First-principles data

Crystal, Space group, Theory, ω_p [eV], √⟨v_F²⟩ [×10⁵ m/s], ρ_0 × λ [×10⁻¹⁶ Ω m²], Smallest intraband plasma frequency [eV], Largest principal plasma frequency [eV], Figure of merit ρλ along the optimal transport axis [×10⁻¹⁶ Ω m²]
Pd3CuAu4, C2/m, r2SCAN, 6.11, 8.70, 11.8, 5.86, 6.41, 10.6
Zr6NiSn2H10, P-62c, r2SCAN, 1.55, 1.65, 36.5, 1.51, 1.63, 33.0